{"compound": "Mg6Al2O9", "space_group": "P-31m", "method": "r²SCANh", "magnetic moment [μB/formula unit]": 0.00}